Computed values

DFT (r2SCAN) predicts that lithium copper oxide (LiCuO) [I4/mmm] has a magnetic moment of 0.00 μB/formula unit.
PBE+U predicts that the Gd-Mn-Al compound GdMn4Al8 [I4/mmm] has a magnetic moment of 0.00 μB/formula unit.
DFT (r2SCAN) predicts that Y2TeF4 [R-3m] has a magnetic moment of 0.00 μB/formula unit.
DFT (r2SCAN) predicts that manganese iron rhodium arsenide (Mn3FeRh2As3) [Amm2] has a magnetic moment of 9.31 μB/formula unit.
DFT (r2SCAN) predicts that cerium nickel boride (Ce3Ni13B2) [P6/mmm] has a magnetic moment of 0.24 μB/formula unit.
hybrid DFT (HSE06) predicts that vanadium monoselenide (VSe) [Cmcm] has a magnetic moment of 0.00 μB/formula unit.
r2SCAN+rVV10 predicts that AlSi6As [R3m] has a magnetic moment of 0.00 μB/formula unit.
DFT (r2SCAN) predicts that NdCu4P2 [R-3m] (remark: 4f moments left out) has a magnetic moment of 0.00 μB/formula unit.
r2SCAN+U predicts that sodium vanadium oxide (NaV2O4) [C2/c] has a magnetic moment of 3.00 μB/formula unit.
r2SCAN+rVV10 predicts that GeClF3 [R3m] has a magnetic moment of 0.00 μB/formula unit.
DFT (r2SCAN) gives Sc3Mn2IrSnGe2 [Amm2] (remark: another spin order may be lower) a magnetic moment of 7.35 μB/formula unit.
DFT (r2SCAN) predicts that magnesium scandium oxide (Mg2Sc2O5) [C2/c] has a magnetic moment of 0.00 μB/formula unit.
DFT (PBEsol) predicts that FeTe [P63/mmc] (remark: other calculations of this phase find no net moment) has a magnetic moment of 2.23 μB/formula unit.
r2SCAN+U gives potassium iron uranium oxide (K2Fe4UO10) [R3] a magnetic moment of 0.00 μB/formula unit.
DFT (r2SCAN) predicts that the Hf-Nb-Mn compound Hf2NbMn3 [P63/mmc] has a magnetic moment of 0.00 μB/formula unit.
DFT (r2SCAN) gives Ba2SbVO6 [I4/mmm] a magnetic moment of 0.00 μB/formula unit.
DFT (r2SCAN) gives K4PdO4 [I4/m] a magnetic moment of 2.00 μB/formula unit.
DFT (PBEsol) gives strontium hafnium ruthenium oxide (Sr2HfRuO6) [P4/mbm] (remark: another spin order may be lower) a magnetic moment of 1.87 μB/formula unit.
r2SCAN+D3(BJ) gives Ce2GeCl2 [P-3m1] (remark: doubtful: the cell isn't fully relaxed) a magnetic moment of 2.00 μB/formula unit.
DFT (r2SCAN) predicts that CsNpNbO6 [Imma] has a magnetic moment of 0.00 μB/formula unit.
hybrid DFT (HSE06) predicts that H4CoO2F2 [C2/m] (remark: other calculations of this phase find no net moment) has a magnetic moment of 3.00 μB/formula unit.
DFT (r2SCAN) predicts that the Ba-Ca-Pb compound BaCaPb [P-62m] has a magnetic moment of 0.00 μB/formula unit.
hybrid DFT (HSE06) predicts that GeMoO4 [I41md] (remark: the magnetic order is undecided) has a magnetic moment of 2.00 μB/formula unit.
hybrid DFT (HSE06) predicts that lanthanum copper oxide (LaCu2O4) [I41/a] (remark: other calculations of this phase find no net moment) has a magnetic moment of 1.00 μB/formula unit.
PBEsol+SOC gives the Co-Cu-Al compound CoCu2Al2 [I4/mmm] (remark: other calculations of this phase find no net moment) a magnetic moment of 1.46 μB/formula unit.
DFT-LDA gives Cu2Ta3PS4 [Pm] a magnetic moment of 0.00 μB/formula unit.
DFT (r2SCAN) predicts that Li10Lu10O19 [Imm2] has a magnetic moment of 0.00 μB/formula unit.
DFT (r2SCAN) gives the Y-Ir-Cd compound YIr4Cd [F-43m] a magnetic moment of 0.00 μB/formula unit.
DFT-LDA gives barium iron tantalate (Ba2FeTaO6) [Fm-3m] (remark: other calculations of this phase find no net moment) a magnetic moment of 4.77 μB/formula unit.
DFT (r2SCAN) predicts that the Ti-Ta-Co compound Ti4TaCo5 [P4/mmm] has a magnetic moment of 5.56 μB/formula unit.
DFT (PBEsol) predicts that the Ca-Cu-Ag compound Ca2CuAg [Amm2] has a magnetic moment of 0.00 μB/formula unit.
DFT (r2SCAN) gives lead(II) fluoride (PbF2) [P-62m] a magnetic moment of 0.00 μB/formula unit.